First-principles data

[r2SCAN] tetragonal V3PdAu [I4mm, tetragonal]: states at the Fermi level = 0.77 per eV per atom
[r2SCAN] tetragonal GdNi9In2 [P4/mbm, tetragonal]: states at the Fermi level = 0.77 per eV per atom
[r2SCAN] tetragonal Sr2Pd4CuSb3 [P-4m2, tetragonal]: states at the Fermi level = 0.46 per eV per atom
[r2SCAN] monoclinic CeCoC2 [Cc, monoclinic]: states at the Fermi level = 0.65 per eV per atom
[r2SCAN] Sc4C2BiP [P-6m2]: states at the Fermi level = 0.16 per eV per atom
[r2SCAN] Mn2Fe5Al [I4/mmm]: states at the Fermi level = 0.40 per eV per atom
[r2SCAN] monoclinic SrPtAg [P21/c, monoclinic]: states at the Fermi level = 0.25 per eV per atom
[r2SCAN] monoclinic MnFe2SnC [C2/m, monoclinic]: states at the Fermi level = 0.29 per eV per atom
[r2SCAN] hexagonal TmV6Sn6 [P6/mmm, hexagonal]: states at the Fermi level = 0.30 per eV per atom
[r2SCAN] tetragonal VFeNiPt [I-4m2, tetragonal]: states at the Fermi level = 0.76 per eV per atom
[r2SCAN] orthorhombic Ti2Cu2Ga3 [Cmcm, orthorhombic]: states at the Fermi level = 0.42 per eV per atom
[r2SCAN] orthorhombic CaZn2Al [Cmcm, orthorhombic]: states at the Fermi level = 0.35 per eV per atom
[r2SCAN] orthorhombic CaMg7Zn5 [Imm2, orthorhombic]: states at the Fermi level = 0.30 per eV per atom
[r2SCAN] rhombohedral Sc4RuInGa2 [R-3m, rhombohedral]: states at the Fermi level = 0.40 per eV per atom
[r2SCAN] orthorhombic Mn5As [Cmmm, orthorhombic]: states at the Fermi level = 0.55 per eV per atom
[r2SCAN] hexagonal ScRuP [P-62m, hexagonal]: states at the Fermi level = 0.30 per eV per atom
[r2SCAN] cubic Ca11Ga7 [Fm-3m, cubic]: states at the Fermi level = 0.48 per eV per atom
[r2SCAN] rhombohedral Pu2Zn17 [R-3m, rhombohedral]: states at the Fermi level = 0.39 per eV per atom
[r²SCAN+U] monoclinic SrFeO3 (strontium ferrate(IV)) [C2/m, monoclinic]: states at the Fermi level = 0.064 per eV per atom
[r2SCAN] hexagonal La8RuIn3 [P63mc, hexagonal]: states at the Fermi level = 0.55 per eV per atom
[r2SCAN] tetragonal BaRh4B4 [P42/n, tetragonal]: states at the Fermi level = 0.52 per eV per atom
[r2SCAN] SrAgGe [P-6m2]: states at the Fermi level = 0.36 per eV per atom
[r2SCAN] Mn3Rh5 [Amm2]: states at the Fermi level = 1.16 per eV per atom
[r2SCAN] orthorhombic ScRhAl2 [Pnma, orthorhombic]: states at the Fermi level = 0.33 per eV per atom
[r2SCAN] monoclinic Sc2AgAl2 [C2/m, monoclinic]: states at the Fermi level = 0.61 per eV per atom
[r2SCAN] orthorhombic ScNiGe3 [Cmmm, orthorhombic]: states at the Fermi level = 0.27 per eV per atom
[r²SCAN+rVV10] orthorhombic Sr6IrPt [Amm2, orthorhombic]: states at the Fermi level = 0.60 per eV per atom
[r2SCAN] orthorhombic Sr2Ag3Ga2 [Cmcm, orthorhombic]: states at the Fermi level = 0.41 per eV per atom
[r2SCAN] monoclinic Th2Re2Si2C [C2/m, monoclinic]: states at the Fermi level = 0.27 per eV per atom
[r2SCAN] cubic SrAu5 [F-43m, cubic]: states at the Fermi level = 0.25 per eV per atom
[r2SCAN] orthorhombic La2Co2In [Immm, orthorhombic]: states at the Fermi level = 0.96 per eV per atom
[r2SCAN] tetragonal La2Zn3InAl4 [P-4m2, tetragonal]: states at the Fermi level = 0.24 per eV per atom